First-principles data

Formula, Space group, Case, Functional, Result
KTP-type KGaPO4F, -, -, r2SCAN meta-GGA, volume 13.1 Å³ per atom
LiSr3As2H, Pnma, -, r2SCAN meta-GGA, highest LO frequency of the IR-active modes 918 cm⁻¹
Ti2B, I4/mcm, -, r2SCAN meta-GGA, incompressibility 166 GPa
Bi3Mg3La, R-3, electrons, HSE06+SOC, "Seebeck coefficient (1e+18 cm⁻³ doping, 300 K) -616 μV K⁻¹; Seebeck coefficient (1e+19 cm⁻³ doping, 300 K) -418 μV K⁻¹; Seebeck coefficient (1e+20 cm⁻³ doping, 300 K) -225 μV K⁻¹; Seebeck coefficient (1e+21 cm⁻³ doping, 300 K) -49 μV K⁻¹"